Simulation summary

| Formula | Symmetry | System | Theory | Remark | Result |
|---|---|---|---|---|---|
| AgCu3Cr8Se16 | R3m, No. 160 | - | r2SCAN | - | formation energy per atom -0.69 eV/atom |
| InCu2SiS4 | I-42m, No. 121 | - | r2SCAN+D3(BJ) | - | electronic DOS in a window of about ±0.2 eV centered on the Fermi energy 0.233 states/eV per atom |
| ordered Rb0.5Li1.5Se | C2/m, No. 12 | - | HSE06 | - | computed energy band gap 3.51 eV |
| Zr2O | P-3m1 | - | r2SCAN | - | free-carrier plasma frequency 4.22 eV; RMS Fermi velocity 6.32 ×10⁵ m/s; ρ·λ 17.8 ×10⁻¹⁶ Ω m²; lowest plasma frequency ω_p 3.42 eV; largest principal plasma frequency 5.49 eV; ρλ along the most favorable axis 11.3 ×10⁻¹⁶ Ω m² |
| CaRh3Ge7 | R-3c, No. 167 | - | r2SCAN | - | worst-axis ρ_0λ 50.5 ×10⁻¹⁶ Ω m² |
| monoclinic ZrO2 | P21/c | interstitial K | r2SCAN with HSE06 band edges | further charges may be stable | unpaired-spin count for q = +1 0.00; unpaired-spin count for q = 0 1 |
| PdAg2Cu3Sn6 | P3m1 | -1% uniaxial strain along [0001] | PET-OMAD-S (machine-learned potential) | - | elastic strain energy 0.567 meV atom⁻¹; longitudinal stress in uniaxial tension (+) or compression (−) -0.958 GPa |
| Ba2Ag3Se2S2 | I4/mmm, No. 139 | - | r2SCAN+rVV10 | metallic, and in good metals electrons carry most of the heat | Pugh's ductility index (B/G) 2.46; speed of longitudinal sound waves 3.57 km/s; sound velocity v_T (shear mode) 1.83 km/s; Debye-averaged speed of sound 2.05 km/s; Debye temperature (Θ_D) 210 K; minimum lattice thermal conductivity 0.48 W/(m·K) |
| monoclinic lithium metavanadate | C2/c, No. 15 | holes | HSE06 + spin-orbit coupling | The holes are so heavy that they may hop rather than move in bands, which the calculation assumes | S (600 K, doping 1e+18 cm⁻³) 830 uV/K; S (600 K, doping 1e+19 cm⁻³) 631 uV/K; S (600 K, doping 1e+20 cm⁻³) 433 uV/K; S (600 K, doping 1e+21 cm⁻³) 235 uV/K |
| Sc3NiIr2Al3 | P-62m, No. 189 | - | r2SCAN | - | computed E_gap with SO coupling 0.00 eV |
| Tb2MgS4 | Pca21 | - | r2SCAN | 4f moments left out | net magnetization 0.00 μ_B/atom |
| PtSi2 | Pnnm, No. 58 | - | r2SCAN | - | bare conduction-electron plasma energy E_p 4.05 eV; smallest eigenvalue of the unscreened plasma frequency tensor 3.37 eV; lowest-energy plasmon 19.26 eV; solar absorptance at zero transmittance 55 %; luminous transmittance of a 10 nm thick film 34 %; hyperbolic bandwidth 0.00 eV |